Simulation summary

RaSiO3 (space group #2) / r2SCAN meta-GGA / magnetic moment: 0.00 μB/formula unit
SrBa3Li4P4 (space group #164) / HSE06 hybrid DFT / net moment per formula unit: 0.00 μB
TlBiTi2O6 (space group R3m) / HSE06 hybrid DFT / net moment: 0.00 μB/formula unit
Tl4SmLi3 (space group #51) / r2SCAN meta-GGA (remark: 4f moments left out) / total spin moment: 0.00 μB/formula unit